Crystal, Symmetry, System, Method, Remark, Result, experiment
K2Sr2PuO6, C2/m, -, r2SCAN+U, -, average Bader volume of K 21.1 Å^3; average Bader volume of Sr 17.6 Å^3; average Bader volume of Pu 14.2 Å^3; average Bader volume of O 17.9 Å^3, -
BiNbO4, Cc, -, r2SCANh, -, theoretical energy band gap 3.81 eV, BiNbO4 (phase not stated): band gap = 3.5 eV
SrW4O12, Im-3m, -, r2SCAN+U, -, R(450 nm) 8 %; R(550 nm) 1 %; R(633 nm) 44 %; R(650 nm) 61 %, -
HfSi on O-terminated diamond(111), -, -, r2SCAN meta-GGA, -, specific interfacial energy -4.64 J/m2, -
Tl2Pb2OsO6, C2/m, -, r2SCAN meta-GGA, -, product of resistivity and electron mean free path along the least favourable axis 122 ×10⁻¹⁶ Ω m²; spin polarization of the current 100 %, -
Pd3Ge, I4/mcm, "Li substituting for Pd (13-fold site), 1 in 24", r2SCAN meta-GGA, -, density of states within about 0.4 eV of the Fermi energy 0.285 states/eV per atom, -
V5Mo2Ir, I4/mmm, -, r2SCAN meta-GGA, -, per-atom electron population of the occupied V(3d) states 3.9; normalized first moment of the occupied V 3d projected density of states about EF -1.86 eV; per-atom electron population of the occupied Mo(4d) states 5.4; normalized first moment of the occupied Mo 4d projected density of states about EF -2.44 eV; per-atom electron population of the occupied Ir(5d) states 7.8; normalized first moment of the occupied Ir 5d projected density of states about EF -4.11 eV, -
InGaZnO4, P2/m, "v_In–Li_Zn complex, ordered alloy", r2SCAN meta-GGA, the host may rearrange around Li_Zn–v_In(-1); Li_Zn–v_In can rearrange into a lower defect, metastable charge-state transition level (-2/-1) referenced to the VBM 0.75 eV, -
BaSr4Au2O8, I4/mmm, "Ba_Sr center, optimal growth conditions for forming the defect", r2SCAN with HSE06 band edges, -, energy of formation for net charge 0 with the electron chemical potential at the VBM 0.38 eV, -
CdSbS2Cl, Pnma, "F_S center, 4c position, (x, y, z) = (0.05, 0.25, 0.61), growth chemical potentials minimizing the defect's E_form", r2SCAN with HSE06 band edges, further charges may be stable, formation energy (EF = Eg/2) 0.36 eV, -
SrLaVO4, Cmcm, -, PBEsol+DMFT, -, largest persistent d-electron local moment in the paramagnet 1.826 Bohr magnetons; largest instantaneous d-shell magnetic moment 2.117 Bohr magnetons, -
Sr2Cu2ZnO2S2, I4/mmm, "(100) surface, slab thickness = 7.9 Å", MS-PBEl, doubtful: it includes the strain energy of another functional's geometry, γ_surf 0.62 J/m2, -